Calculations on VRh2Ga in Fm-3m with DFT-r2SCAN yield a unit-cell volume of 220.2 Å³ and a number of formula units Z of 4.
With DFT-PBEsol, we obtain for Cu2Al9 in P21/c a volume of the unit cell of 343.8 Å³, a number of formula units Z of 2 and a volume per atom of 15.62 Å³.
With DFT-r2SCAN, we obtain for GaTiTe in P4/nmm a unit cell volume of 117.7 Å³ and a number of atoms in the cell of 6.
Calculations on AlBr3 (aluminium bromide) in P21/c with PBE0 (remark: it relaxed far from the starting structure) yield a unit cell volume (16 atoms) of 740.2 Å³.
With rSCAN, we obtain for Mg2Pt6B in Fm-3m a unit cell volume of 528.4 Å³, a number of atoms in the cell of 36 and a volume per atom of 14.68 Å³.
With vdW-DF-C09, we obtain for Cu2Ga2S3Se in C2 a conventional cell volume (16 atoms) of 311.7 Å³ and a volume per atom of 19.48 Å³.
Calculations on hexagonal chromium disilicide with PET-OMAD-S (machine-learned potential) yield a conventional cell volume (Z = 3) of 104.4 Å³.
Calculations on LuInCl6 in C2/c with rev-vdW-DF2 yield a conventional cell volume (Z = 4) of 877.2 Å³.
Calculations on Ni7Mg in Fm-3m with PET-OMat-S (machine-learned potential) yield a unit cell volume of 361.2 Å³, a number of atoms in the cell of 32 and a volume per atom of 11.29 Å³.
With DFT-PBEsol, we obtain for In4AlP2Sb3 in R3m a unit cell volume (hexagonal axes) of 889.6 Å³, a number of formula units Z of 3 and a volume per atom of 29.65 Å³.
With DFT-PBE, we obtain for bct elemental tin in I4/mmm (remark: doubtful) a conventional cell volume of 55.84 Å³, a number of atoms in the cell of 2 and a volume per atom of 27.92 Å³.
Calculations on Ba2PdPtS12 in P-1 with DFT-HSE06 yield a unit cell volume of 481.7 Å³ and a number of atoms in the cell of 16.
With r²SCAN+rVV10, we obtain for C18H14N4O2S in P-1 a cell volume of 772.2 Å³ and a number of formula units Z of 2.
Calculations on In3AlP3Sb in Pmm2 with BLYP yield a cell volume V of 233.5 Å³, a number of formula units Z of 1 and a volume per atom of 29.19 Å³.
Calculations on ScCu5Au4 in C2/m with SevenNet-0 (machine-learned potential) yield a unit cell volume (20 atoms) of 306.3 Å³ and a volume per atom of 15.31 Å³.
Calculations on Ta3Cu2 in I4/mmm with SevenNet-0 (machine-learned potential) yield a unit cell volume of 159.7 Å³ and a number of formula units Z of 2.